Calculated properties

Crystal, Symmetry, System, Theory, Energy relative to the P3m1 order with 25% unlike pairs [meV/atom]
HfSSe, P-3m1, "ordered, space group P-3m1, 25% unlike pairs", optB88-vdW, -2.964